Calculated properties

(01-12) C3OTi4 surface (R-3m, #166), top layer half a plane of Ti, then half a plane of C, half a plane of Ti and CO; r²SCAN; workfunction 3.58 eV